{"compound": "Ba4Sr4Mg", "space_group": "I4/m", "method": "DFT (r2SCAN)", "EFG asymmetry parameter η at the Mg site": 0.00}